Calculated properties

Within r²SCAN+SOC, p-type carriers in Al3LiCs2F12 [#166] (remark: The holes are so heavy that they may hop rather than move in bands, which the calculation assumes) is found to have a maximum PF/τ at 300 K of 10 ×10¹⁰ W/(m K² s), a maximum PF/τ at 600 K of 10 ×10¹⁰ W/(m K² s) and a maximum PF/τ at 900 K of 9.9 ×10¹⁰ W/(m K² s).
InHgRbBr6 [#149] was studied in PET-OMat-S+D3(BJ) (machine-learned potential), where its min. optical phonon freq. at Γ (imag. as negative) equals 18.91 cm^-1.
FeSc6As2 [#189] was studied in r²SCAN, where its site-averaged Fe spin moment m_s in atom-centred spheres equals 2.25 Bohr magnetons.
Within LDA, Mo2W3S10 [#8] is found to have a calculated minimum direct band gap of 1.546 eV.
Within r²SCAN, Zr6ZnN4 [#63] is found to have an Im ε_inter at ħω = 3 eV of 10 and an Im ε_inter at ħω = 5 eV of 6.8.
Within r²SCAN, Pb2SnTi3O9 [P4/mmm] (at 4 GPa) is found to have a reciprocal of the direction-averaged inverse hole effective mass of 0.464 m_e.
Within ωB97X, MgCaTe2 [#166] (-3.6% isotropic strain within the (0001) plane) is found to have a calculated bandgap energy of 6.38 eV.
Rb2SbO6H5 [#2] was studied in r²SCAN+SOC, where its r²SCAN energy gap with spin-orbit interaction equals 3.85 eV.
Ag2Sr5O8 [#139] (calculated at 600 K) was studied in r²SCAN, where its frequency at which the normalised accumulated lattice thermal conductivity for 100 nm crystallites reaches 50% equals 73 cm^-1 and its frequency at which the normalised accumulated lattice thermal conductivity for 100 nm crystallites reaches 90% equals 429 cm^-1.
PdCuTlCl5 [#15] was studied in r²SCAN+U+rVV10, where its intraband plasma frequency equals 1.65 eV, its rms electron group velocity at E_F equals 3.66 ×10⁵ m/s, its λ × ρ_0 equals 78.0 ×10⁻¹⁶ Ω m², its minimum unscreened plasma frequency equals 0.71 eV, its maximum plasma energy ħω_p equals 2.60 eV and its product of bulk resistivity and mean free path (ρ_0λ) along the optimal axis equals 38.0 ×10⁻¹⁶ Ω m².
Within PBEsol+DMFT at 600 K with a fixed double counting, paramagnetic, Ni3CsS4 [#191] (double counting: fixed, kelvin: 600) is found to have a DMFT gap in the paramagnetic phase of 0.0 eV, a m*/m_DFT from DMFT of 1.40, a γ_DMFT per f.u. of 32.5 mJ/(mol K²), a maximum persistent local magnetic moment along one axis in the paramagnetic state (DMFT) of 0.20 Bohr magnetons and a largest instantaneous local magnetic moment along one axis from DMFT of 1.01 Bohr magnetons.
Within r²SCAN, CuPtRhSc [#216] is found to have an average Bader volume of Sc of 9.2 Å3, an average Bader volume of Rh of 17.9 Å3, an average Bader volume of Pt of 20.7 Å3 and an average Bader volume of Cu of 11.7 Å3.
CrB-type SrSi [Cmcm] was studied in r²SCAN+SOC (remark: The undoped crystal's own electrons and holes change the coefficient by 10 μV/K or more up to 10²¹ per cm³ at 300 K, up to 10²¹ at 600 K and up to 10²¹ at 900 K, and the second set's often at heavier doping and lower temperature too. Those values, of which some even have their sign reversed, hang on the overlap, and on giving electrons and holes the same relaxation time. r2SCAN can close a real gap), where its undoped thermopower at 300 K with ∇T along a equals 13 uV/K, its undoped thermopower at 600 K with ∇T along a equals 27 uV/K, its undoped thermopower at 900 K with ∇T along a equals 36 uV/K, its intrinsic b-axis thermopower at 300 K equals -24 uV/K, its intrinsic b-axis thermopower at 600 K equals -48 uV/K and its intrinsic b-axis thermopower at 900 K equals -72 uV/K.
Within r²SCAN+U+rVV10, Na2VBr2Cl2 [Cmmm] is found to have a first-neighbor distance r(V–Cl) of 2.52 Å, a first-neighbor distance r(V–Br) of 2.67 Å and a first-neighbor distance r(Na–Cl) of 2.75 Å.
Within r²SCAN+SOC, BeCdTe2 [#8] is found to have a S_undoped(900 K) with DOS scattering of 460 uV/K.
Ca on Y's site next to Si on Y's site in cubic Y2O3 [Ia-3] was studied in HSE06, where its total spin moment for q = +1 equals 1 Bohr magnetons, its total spin moment for q = 0 equals 0 Bohr magnetons and its total spin moment for q = -2 equals 0 Bohr magnetons.
CoNi3Se8 [#12] was studied in r²SCAN+rVV10, where its real part of the relative permittivity at 633 nm equals -2.7 and its imaginary dielectric function ε_2(633 nm) equals 23.
Fe2Ni2Pd3 [C2/m] was studied in r²SCAN, where its second-order elastic constant C46 equals 2.3 GPa.
Within r²SCAN+rVV10 with HSE06 band edges, a magnesium vacancy defect in Mg3Sb2 [#164] (Wyckoff position 1a at (0, 0, 0), chemical potentials most favourable to the defect) is found to have a formation energy at the VBM for charge state 0 of 1.03 eV, a formation energy at the VBM for charge state -1 of 1.04 eV and a formation energy at the VBM for charge state -2 of 1.06 eV.
Within r²SCAN, MnMgRb2H6 [#164] is found to have a maximum local spin magnetic moment μ_spin within a sphere of 0.82 Bohr magnetons.
Within PBEsol, PtSiS [#29] (at 10 GPa) is found to have a min. optical phonon freq. at Γ (imag. as negative) of 122.2 cm^-1, a relative permittivity ε_r (electronic contribution, averaged over directions) of 14.44 and a directionally averaged long-wavelength refractive index of 3.800.
Within r²SCAN and HSE06, GdCuS2 [P21/c] is found to have a max. polar LO freq. of 326 cm^-1.
Within r²SCAN, Sc3ZnCa3S8 [#166] is found to have a ħω_p (intraband, unscreened) of 2.43 eV, a minimum unscreened ħω_p over polarizations of 2.27 eV, a lowest-energy plasmon of 0.95 eV, an energy width of the transparent range above the plasmon of 0.12 eV, a solar absorptance at zero transmittance of 78 % and a visible light transmittance of a 10 nm film of 89 %.
YRh6Ge3Si [P-6m2] was studied in r²SCAN, where its DOS at the Fermi level equals 0.35 per eV per atom.
Within r²SCAN, IrCsS2 [#194] is found to have a volume per atom of 22.4 Å³/atom.
Within r²SCAN, CuPd4Sc [#65] is found to have an average Bader volume of Sc of 9.5 Å3, an average Bader volume of Pd of 16.9 Å3 and an average Bader volume of Cu of 12.6 Å3.
In8Pd2Ni3 [#65] was studied in r²SCAN, where its real part of the relative permittivity at 633 nm equals -1.7 and its imaginary dielectric function ε_2(633 nm) equals 12.
Sr2O2F2 [#12] was studied in r²SCAN+rVV10, where its volume per atom equals 15.5 Å³/atom.
Within r²SCAN+SOC, Sr3Al2Bi4 [C2/c] is found to have a VB spin splitting of 0.00 meV, a VB spin-splitting coefficient α of 0.00 eV Å, a conduction-electron spin splitting of 0.00 meV and a k-linear conduction-band spin-splitting coefficient of 0.00 eV Å.
Within r²SCAN, GaPt6Ni5 [#65] is found to have a net magnetization of 0.51 μ_B/atom.
Within r²SCAN, In3NiCa3Ge2 [#189] is found to have a ⟨ε_2^inter⟩ (800–2500 nm) of 24.
Within r²SCAN, InZrHf4 [#12] is found to have a number of 5p electrons per indium atom in filled states of 2.5 and a band center ε_5p − E_F of occupied In states of -2.59 eV.